Simulation summary

## AlTa2Hf2C3 (space group P6_3/mmc)
r2SCAN results
calculated band gap with spin-orbit coupling: 0.00 eV

## Ga6CrAm2 (space group Fm-3m)
r2SCAN results
calculated band gap with spin-orbit coupling: 0.00 eV

## CuIr2La5 (space group I4/mcm)
r2SCAN results
calculated band gap with spin-orbit coupling: 0.00 eV

## Ir2Ca2B (space group Immm)
r2SCAN results
calculated band gap with spin-orbit coupling: 0.00 eV

## TaEu6O12 (space group R-3)
r2SCAN results
calculated band gap with spin-orbit coupling: 0.00 eV

## Hf2InBa3O9 (space group P-3m1)
r2SCAN results
calculated band gap with spin-orbit coupling: 0.00 eV

## PtSrGe2Si (space group I4mm)
r2SCAN results
calculated band gap with spin-orbit coupling: 0.00 eV

## GaSc4AsTe2 (space group P2/m)
r2SCAN results
calculated band gap with spin-orbit coupling: 0.00 eV